Computed values

[DFT (PBE)] Ga₂NP [P3m1, No. 156]: unit-cell volume (Z = 4) = 257.5 Å³
[DFT (r2SCAN)] Sr3Ni [Pnma]: conventional cell volume (16 atoms) = 611.5 Å³
[PBE+U] Cr₇Ca₄O₁₆ [Fmm2, No. 42]: cell volume = 1805 Å³, number of atoms in the cell = 108
[PET-MAD-S 1.6+D3(BJ) (machine-learned potential)] delafossite AgAlO2 [R-3m]: cell volume V (hexagonal axes, Z = 3) = 130.6 Å³
[DFT (r2SCAN)] Pd₆PtMo₂ [C2/m, No. 12]: cell volume V = 270.0 Å³, number of formula units Z = 2
[PW91] NbNaO₃ [Amm2, No. 38]: volume of the unit cell = 127.4 Å³, number of atoms in the cell = 10
[WC] LiBaAs [P-6m2]: unit cell volume (Z = 1) = 79.30 Å³
[EAM (force field)] FeNi [P6̄m2, No. 187]: unit cell volume = 22.61 Å³, number of atoms in the cell = 2, volume per atom = 11.31 Å³
[SCAN+rVV10] BeSe [P4/nmm]: conventional cell volume (4 atoms) = 74.88 Å³, volume per atom = 18.72 Å³
[PET-MAD-S 1.6 (machine-learned potential)] LaInPo2 [Amm2]: unit cell volume = 267.3 Å³, number of atoms in the cell = 8
[DFT (PBE)] K2Pb2Si2O7 [P-3]: cell volume (13 atoms) = 223.6 Å³, volume per atom = 17.20 Å³
[r²SCAN+rVV10] BaSeS [Cc, No. 9]: volume of the conventional unit cell (Z = 4) = 373.9 Å³
[DFT (r2SCAN)] CoGeSb [P2₁/c, No. 14]: volume of the conventional unit cell (12 atoms) = 210.1 Å³, volume per atom = 17.51 Å³
[DFT (PBEsol)] TiWSi4 [Amm2]: unit cell volume (12 atoms) = 166.0 Å³, volume per atom = 13.83 Å³
[MACE-MPA-0 (machine-learned potential)] Ag₃Au [I4/mmm, No. 139]: unit-cell volume (Z = 2) = 143.9 Å³, volume per atom = 17.98 Å³
[MACE-MPA-0 (machine-learned potential)] Zr₂Ge [I4/mcm, No. 140]: volume of the conventional unit cell = 241.8 Å³, number of formula units Z = 4
[DFT (PBEsol)] Na2HPS4 [Cm]: conventional cell volume = 355.7 Å³, number of formula units Z = 2, volume per atom = 22.23 Å³
[DFT (PBE)] AlPO₄ [I4̄, No. 82]: unit-cell volume = 195.1 Å³, number of formula units Z = 2
[DFT (PBEsol)] Sn₃Ag₅Co₄ [P3m1, No. 156]: unit cell volume (12 atoms) = 187.1 Å³
[DFT (PBEsol)] Sb₂SSe₂ [Cc, No. 9]: unit cell volume (Z = 4) = 576.5 Å³
[r²SCAN-L] PdAu2In [Fm-3m]: unit-cell volume (Z = 4) = 288.7 Å³
[PET-MAD-S 1.6 (machine-learned potential)] CaHF [F4̄3m, No. 216]: unit cell volume = 159.2 Å³, number of formula units Z = 4
[DFT (PBEsol)] Ba₄SbS₂ [Cmcm, No. 63]: conventional cell volume (28 atoms) = 1028 Å³
[r²SCAN+U] K2NiF5 [P212121]: unit cell volume = 455.7 Å³, number of formula units Z = 4
[DFT (r2SCAN)] tetragonal SrSi₂: unit cell volume = 273.5 Å³, number of formula units Z = 4
[DFT (PBEsol)] ordered Au₅Sb₀.₅As₀.₅ [R32, No. 155]: unit cell volume (hexagonal axes, 36 atoms) = 635.5 Å³, volume per atom = 17.65 Å³
[DFT (r2SCAN)] CuSe [F4̄3m, No. 216]: unit-cell volume = 161.0 Å³, number of atoms in the cell = 8
[MACE-MPA-0 (machine-learned potential)] PdLa₂Si₃ [C2, No. 5]: volume of the unit cell (Z = 2) = 262.5 Å³
[r²SCAN+SOC] ordered Zr₀.₅Ti₀.₅Ge [P2/m, No. 10]: unit cell volume = 70.59 Å³, number of atoms in the cell = 4
[SevenNet-l3i5 (machine-learned potential)] LiInO [P4̄2m, No. 111]: volume of the unit cell = 210.1 Å³, number of formula units Z = 4
[MACE-MPA-0 (machine-learned potential)] TlRbO [R3m, No. 160]: cell volume (hexagonal axes, 9 atoms) = 228.5 Å³
[DFT (PBE)] PdZnO₂ [Pmna, No. 53]: unit-cell volume = 100.6 Å³, number of formula units Z = 2